DFT results

Within DFT-r2SCAN, Mg6 Sb1 Zn1 (space group Amm2, no. 38) is found to have an unscreened intraband plasma energy of 4.60 eV, a lowest principal unscreened plasma frequency of 3.84 eV, an energy of the lowest-lying plasmon of 12.26 eV, a −Re(ε)/Im(ε) at a wavelength of 633 nm of 0.73, a solar absorptance of an opaque sample of 22 % and a T_vis of a 10 nm film of 13 %.